First-principles data

Calculations on Nb$_{3}$Ir (Pm-3n, #223) with LAK yield a unit-cell volume of 141.2 Å³, a number of atoms in the cell of 8 and a volume per atom of 17.65 Å³.
With r2SCAN meta-GGA, we obtain for Cr$_{4}$Al (I4/mmm, #139) a unit-cell volume of 133.3 Å³, a number of formula units Z of 2 and a volume per atom of 13.33 Å³.
Calculations on SnTe$_{2}$ (R-3m, #166) with SCAN+rVV10 (remark: doubtful: it relaxed to a cell whose proportions differ from the given one's by over 8%) yield a unit-cell volume (hexagonal axes) of 562.0 Å³, a number of atoms in the cell of 18 and a volume per atom of 31.22 Å³.
Calculations on MgAl$_{2}$Br$_{8}$ (C2/c, #15) with r2SCAN+rVV10 yield a unit-cell volume of 1331 Å³, a number of atoms in the cell of 44 and a volume per atom of 30.26 Å³.